First-principles data

Compound & Theory & Remark & Interfacial work of separation [J/m2] \\
\hline
Fddd TiGe$_{2}$ (111) grown on I$\bar{4}$2m Ag$_{2}$ZnSnS$_{4}$ (110) & r²SCAN+rVV10 & this method failed a lab check: work of separation & 0.76 \\